Simulation summary

Crystal; Space group; Functional; Result
ZnAg10Mg6; P-31m; r2SCAN meta-GGA; "magnitude of e²qQ/h at the Zn site 9.01 MHz; highest pure quadrupole resonance frequency of zinc 2.70 MHz"
Zn2TaTi; P4/mmm; r2SCAN meta-GGA; "magnitude of e²qQ/h at the Ta site 1543 MHz; highest pure quadrupole resonance frequency of tantalum 331 MHz; Vzz(Zn) -4.65 ×10²¹ V/m²; quadrupole asymmetry parameter for zinc 0.00; magnitude of e²qQ/h at the Zn site 13.7 MHz; highest pure quadrupole resonance frequency of zinc 4.11 MHz"
Ta2SrO6; C2/m; r2SCAN meta-GGA; "magnitude of e²qQ/h at the Ta site 1134 MHz; highest pure quadrupole resonance frequency of tantalum 239 MHz"
Na2MnNp2S6; C2/m; r2SCAN meta-GGA; "magnitude of e²qQ/h at the Mn site 25.8 MHz; highest pure quadrupole resonance frequency of manganese 7.49 MHz"
AlGa2Ag6; P-1; r2SCAN meta-GGA; "magnitude of e²qQ/h at the Al site 3.49 MHz; highest pure quadrupole resonance frequency of aluminum 0.971 MHz"
Pt8CoMn2; C2/m; r2SCAN meta-GGA; "magnitude of e²qQ/h at the Co site 43.1 MHz; highest pure quadrupole resonance frequency of cobalt 9.15 MHz"
ZnAgCaSr; Amm2; r2SCAN meta-GGA; "magnitude of e²qQ/h at the Ca site 0.970 MHz; highest pure quadrupole resonance frequency of calcium 0.195 MHz; Vzz(Ag) 8.28 ×10²¹ V/m²; quadrupole asymmetry parameter for silver 0.24; Vzz(Zn) -2.89 ×10²¹ V/m²; quadrupole asymmetry parameter for zinc 0.67"
ScNi5As; P4/mmm; r2SCAN meta-GGA; "magnitude of e²qQ/h at the As site 42.8 MHz; highest pure quadrupole resonance frequency of arsenic 21.4 MHz"
CdBiNaO4; Imma; r2SCAN meta-GGA; "magnitude of e²qQ/h at the Bi site 399 MHz; highest pure quadrupole resonance frequency of bismuth 64.0 MHz; Vzz(Cd) 11.2 ×10²¹ V/m²; quadrupole asymmetry parameter for cadmium 0.61"
ZnRhSrBa; R3m; r²SCAN+rVV10; "magnitude of e²qQ/h at the Sr site 9.59 MHz; highest pure quadrupole resonance frequency of strontium 1.60 MHz; Vzz(Rh) 5.69 ×10²¹ V/m²; quadrupole asymmetry parameter for rhodium 0.00; Vzz(Zn) 8.00 ×10²¹ V/m²; quadrupole asymmetry parameter for zinc 0.00"
ZrScGe2; Amm2; r2SCAN meta-GGA; "magnitude of e²qQ/h at the Zr site 3.14 MHz; highest pure quadrupole resonance frequency of zirconium 0.843 MHz"
Sn2Cu2Ca; C2/m; r2SCAN meta-GGA; "magnitude of e²qQ/h at the Cu site 13.7 MHz; highest pure quadrupole resonance frequency of copper 7.17 MHz; Vzz(Sn) -19.3 ×10²¹ V/m²; quadrupole asymmetry parameter for tin 0.84"
MoI3; P6_3/mcm; r²SCAN+U+rVV10; "magnitude of e²qQ/h at the I site 721 MHz; highest pure quadrupole resonance frequency of iodine 213 MHz"
Sr2Ca2Pd15; R-3m; r2SCAN meta-GGA; "magnitude of e²qQ/h at the Ca site 5.92 MHz; highest pure quadrupole resonance frequency of calcium 1.27 MHz"
Sr2PdAu3Ga4; P-4m2; r2SCAN meta-GGA; "magnitude of e²qQ/h at the Pd site 116 MHz; highest pure quadrupole resonance frequency of palladium 34.9 MHz"
RbZn2HP2O8; P-1; r2SCAN meta-GGA; "magnitude of e²qQ/h at the H site 0.184 MHz; highest pure quadrupole resonance frequency of hydrogen 0.144 MHz"
Zn2Ni6Zr3; Im-3m; r2SCAN meta-GGA; "magnitude of e²qQ/h at the Ni site 6.41 MHz; highest pure quadrupole resonance frequency of nickel 3.41 MHz; Vzz(Zn) 2.16 ×10²¹ V/m²; quadrupole asymmetry parameter for zinc 0.00; magnitude of e²qQ/h at the Zn site 6.37 MHz; highest pure quadrupole resonance frequency of zinc 1.91 MHz"
Cs2SbBr5; I4mm; r²SCAN+rVV10; "magnitude of e²qQ/h at the Sb site 184 MHz; highest pure quadrupole resonance frequency of antimony 55.1 MHz"
RbInGa2Br8; P-3; r²SCAN+rVV10; "magnitude of e²qQ/h at the In site 57.4 MHz; highest pure quadrupole resonance frequency of indium 9.57 MHz; Vzz(Ga) -0.48 ×10²¹ V/m²; quadrupole asymmetry parameter for gallium 0.00; magnitude of e²qQ/h at the Ga site 2.00 MHz; highest pure quadrupole resonance frequency of gallium 0.998 MHz"
WCrMg2O6; P2_1/c; r²SCAN+U; "magnitude of e²qQ/h at the Cr site 9.58 MHz; highest pure quadrupole resonance frequency of chromium 5.10 MHz; Vzz(W) 18.8 ×10²¹ V/m²; quadrupole asymmetry parameter for tungsten 0.51"
CuIrNiBa; R3m; r2SCAN meta-GGA; "magnitude of e²qQ/h at the Ni site 30.1 MHz; highest pure quadrupole resonance frequency of nickel 15.0 MHz; Vzz(Cu) 3.73 ×10²¹ V/m²; quadrupole asymmetry parameter for copper 0.00; magnitude of e²qQ/h at the Cu site 19.9 MHz; highest pure quadrupole resonance frequency of copper 9.93 MHz"
Ru2LaGe2; I4/mmm; r2SCAN meta-GGA; "magnitude of e²qQ/h at the Ru site 43.5 MHz; highest pure quadrupole resonance frequency of ruthenium 13.1 MHz; Vzz(Ge) 8.23 ×10²¹ V/m²; quadrupole asymmetry parameter for germanium 0.00; magnitude of e²qQ/h at the Ge site 39.0 MHz; highest pure quadrupole resonance frequency of germanium 6.50 MHz"
MoInMnF6; P-31c; r²SCAN+U; "magnitude of e²qQ/h at the In site 33.5 MHz; highest pure quadrupole resonance frequency of indium 5.58 MHz; Vzz(Mo) 2.39 ×10²¹ V/m²; quadrupole asymmetry parameter for molybdenum 0.00; magnitude of e²qQ/h at the Mo site 1.27 MHz; highest pure quadrupole resonance frequency of molybdenum 0.382 MHz"
CaCuMnSe3; P21/m; r2SCAN meta-GGA; "magnitude of e²qQ/h at the Cu site 7.15 MHz; highest pure quadrupole resonance frequency of copper 3.97 MHz; Vzz(Mn) 0.61 ×10²¹ V/m²; quadrupole asymmetry parameter for manganese 0.09; magnitude of e²qQ/h at the Mn site 4.87 MHz; highest pure quadrupole resonance frequency of manganese 1.46 MHz"
Mn2Rh5GeB2; P4/mbm; r2SCAN meta-GGA; "magnitude of e²qQ/h at the Ge site 44.1 MHz; highest pure quadrupole resonance frequency of germanium 7.35 MHz; Vzz(B) 0.22 ×10²¹ V/m²; quadrupole asymmetry parameter for boron 0.52; magnitude of e²qQ/h at the B site 0.215 MHz; highest pure quadrupole resonance frequency of boron 0.112 MHz"
Zr2HfC3; P-3m1; r2SCAN meta-GGA; "magnitude of e²qQ/h at the Zr site 0.389 MHz; highest pure quadrupole resonance frequency of zirconium 0.117 MHz"
InCu2Pt5Ca2; P4/mbm; r2SCAN meta-GGA; "magnitude of e²qQ/h at the Cu site 29.4 MHz; highest pure quadrupole resonance frequency of copper 15.0 MHz; Vzz(In) -5.86 ×10²¹ V/m²; quadrupole asymmetry parameter for indium 0.00; magnitude of e²qQ/h at the In site 109 MHz; highest pure quadrupole resonance frequency of indium 18.2 MHz"
GaCuF6; C2/m; r²SCAN+rVV10; "magnitude of e²qQ/h at the Ga site 14.2 MHz; highest pure quadrupole resonance frequency of gallium 7.38 MHz"
ZnLuCsTeSe2; Cmcm; r²SCAN+rVV10; "magnitude of e²qQ/h at the Lu site 1002 MHz; highest pure quadrupole resonance frequency of lutetium 212 MHz; Vzz(Zn) -2.98 ×10²¹ V/m²; quadrupole asymmetry parameter for zinc 0.88; magnitude of e²qQ/h at the Zn site 8.80 MHz; highest pure quadrupole resonance frequency of zinc 2.37 MHz"
AlGa2Zr5; I4/mcm; r2SCAN meta-GGA; "magnitude of e²qQ/h at the Al site 1.03 MHz; highest pure quadrupole resonance frequency of aluminum 0.310 MHz"
ThCu2Rb2Te4; C2/m; r²SCAN+rVV10; "magnitude of e²qQ/h at the Cu site 8.76 MHz; highest pure quadrupole resonance frequency of copper 4.63 MHz; Vzz(Th) -6.38 ×10²¹ V/m²; quadrupole asymmetry parameter for thorium 0.91; magnitude of e²qQ/h at the Th site 480 MHz; highest pure quadrupole resonance frequency of thorium 129 MHz"
In2Pd2Sc; P-3m1; r2SCAN meta-GGA; "magnitude of e²qQ/h at the Pd site 40.1 MHz; highest pure quadrupole resonance frequency of palladium 12.0 MHz; Vzz(In) -12.5 ×10²¹ V/m²; quadrupole asymmetry parameter for indium 0.00; magnitude of e²qQ/h at the In site 233 MHz; highest pure quadrupole resonance frequency of indium 38.9 MHz"